Q: What does DFT (r2SCAN) give for tetragonal Ca2IrPt3Si4 (P-4m2)?
A: The states at the Fermi level is 0.29 per eV per atom.

Q: What does r²SCAN+rVV10 give for 1L-arsenene/1L-SnSe2?
A: The binding energy is 12.38 meV/Å², the spacing is 3.561 Å and the interface dipole is 0.006 eV.